First-principles data

| Formula | Space group | Method | Result |
|---|---|---|---|
| MgSrCaFeO6 | F-43m | PBEsol | conventional cell volume (40 atoms) 495.1 Å³; volume per atom 12.38 Å³ |
| YBCO-247 (Ba4Y2Cu7O15) | - | r2SCAN | conventional cell volume 747.0 Å³; number of formula units Z 2 |
| monoclinic Cs2NiIClBr2 | Pm | PBEsol | cell volume 280.5 Å³; number of formula units Z 1 |
| orthorhombic copper metavanadate | Pbcn | r2SCAN | unit-cell volume 468.4 Å³; number of formula units Z 4 |